Calculated properties

With r2SCAN+rVV10, we obtain for Rb2Y2ZrS6 (C2/m) a volume of the conventional unit cell of 615.3 Å³ and a number of atoms in the cell of 22. With r²SCAN, we obtain for Pb3ZrTi2O9 (Cmmm) a unit cell volume (30 atoms) of 390.3 Å³. With r2SCAN+U, we obtain for NaLi2Ni(CO3)(PO4) (P21) a conventional cell volume of 269.4 Å³ and a number of formula units Z of 2. Calculations on γ-silver sulfoiodide with GGA-PBEsol yield a unit-cell volume (hexagonal axes, Z = 3) of 332.0 Å³. Calculations on Fe2Pt (#12) with r²SCAN yield a cell volume V of 160.6 Å³ and a number of formula units Z of 4. Calculations on Y3MnTe (#11) with r2SCAN+rVV10 yield a unit cell volume of 271.0 Å³ and a number of atoms in the cell of 10. Calculations on CsBrI2 (#166) with GGA-PBEsol yield a volume of the conventional unit cell (hexagonal axes, 12 atoms) of 517.0 Å³. Calculations on MgCd2HgTe4 (#6) with PET-OMat-S (machine-learned potential) yield a unit cell volume of 288.0 Å³ and a number of formula units Z of 1. Calculations on rubidium tetrafluoroaluminate (#123) with PET-MAD-S 1.6 (machine-learned potential) yield a volume of the unit cell of 83.95 Å³ and a number of formula units Z of 1. Calculations on BaCo2Si2 (I4/mmm) with r²SCAN yield a volume of the conventional unit cell (10 atoms) of 186.8 Å³. With EAM (force field), we obtain for MgZr3 (#194) a cell volume of 180.0 Å³, a number of atoms in the cell of 8 and a volume per atom of 22.50 Å³. Calculations on Au3GeS4 (#121) with r²SCAN yield a unit cell volume of 349.4 Å³, a number of formula units Z of 2 and a volume per atom of 21.84 Å³. With r²SCAN, we obtain for Zn15Co16TiS32 (#81) a unit-cell volume of 1210 Å³ and a number of formula units Z of 1. Calculations on NbFeIr2 (P4/mmm) with r²SCAN yield a volume of the unit cell of 58.36 Å³, a number of atoms in the cell of 4 and a volume per atom of 14.59 Å³. Calculations on MgZrTeO6 (#149) with r²SCAN yield a volume of the unit cell of 108.5 Å³, a number of formula units Z of 1 and a volume per atom of 12.06 Å³. With MACE-MPA-0 (machine-learned potential), we obtain for CoNi (#194) a unit-cell volume of 43.88 Å³ and a number of atoms in the cell of 4. Calculations on InGa2AsSb2 (P3m1) with GGA-PBEsol yield a cell volume of 170.7 Å³ and a number of atoms in the cell of 6. With r2SCAN+rVV10, we obtain for C12H11NO6 (#2) a conventional cell volume of 559.2 Å³, a number of formula units Z of 2 and a volume per atom of 9.320 Å³. With r2SCAN+rVV10, we obtain for RbPaBi2 (#166) a volume of the conventional unit cell (hexagonal axes, Z = 3) of 469.1 Å³. With r²SCAN, we obtain for Co7Zn (#225) a volume of the unit cell of 356.8 Å³, a number of formula units Z of 4 and a volume per atom of 11.15 Å³. With r²SCAN, we obtain for PtPd6Au (P4/mmm) a cell volume V (8 atoms) of 122.5 Å³ and a volume per atom of 15.31 Å³. Calculations on Sr2Pd3CuAl4 (#115) with r²SCAN yield a conventional cell volume of 198.9 Å³, a number of atoms in the cell of 10 and a volume per atom of 19.89 Å³. Calculations on Tm3RhGe2 (#62) with r²SCAN yield a volume of the conventional unit cell of 524.4 Å³, a number of atoms in the cell of 24 and a volume per atom of 21.85 Å³. With HSE, we obtain for SrMgLa2 (#25) a conventional cell volume of 152.3 Å³ and a number of formula units Z of 1. With r²SCAN, we obtain for ZrRh3Al2 (#123) a cell volume (6 atoms) of 87.78 Å³. Calculations on NbTi2C2N (P3m1) with GGA-PBEsol yield a volume of the conventional unit cell (6 atoms) of 60.69 Å³. With vdW-DF-C09, we obtain for RuCu3 (#187) a unit-cell volume (Z = 1) of 48.49 Å³ and a volume per atom of 12.12 Å³. With SevenNet-l3i5 (machine-learned potential), we obtain for VNi3 (P63/mmc) a cell volume (8 atoms) of 88.39 Å³. Calculations on K2SrUTe4 (#10) with r2SCAN+rVV10 yield a cell volume (Z = 1) of 300.5 Å³. Calculations on Cu2PdWTe4 (P-42m) with r²SCAN yield a unit cell volume of 211.0 Å³ and a number of formula units Z of 1. With r²SCAN, we obtain for Zn2CdHg3Te6 (#8) a conventional cell volume of 792.3 Å³, a number of atoms in the cell of 24 and a volume per atom of 33.01 Å³. With LDA, we obtain for BaMg2Sb2 (#164) a volume of the unit cell (5 atoms) of 152.8 Å³ and a volume per atom of 30.56 Å³.